DFT results

MgLaAg$_{2}$Al (#119) / PET-OMat-S (machine-learned potential) / unit cell volume (Z = 2) 229.2 Å³
Sr$_{2}$Ca$_{2}$Zn$_{2}$Bi$_{3}$As (#8) / PET-OMat-S (machine-learned potential) / volume of the unit cell (20 atoms) 607.1 Å³
TiNb3 (P4/mmm) / r2SCAN / volume of the conventional unit cell 70.82 Å³ / number of atoms in the cell 4 / volume per atom 17.71 Å³
Ti$_{13}$Fe$_{3}$ (#38) / MACE-MPA-0 (machine-learned potential) / unit cell volume (32 atoms) 494.2 Å³ / volume per atom 15.44 Å³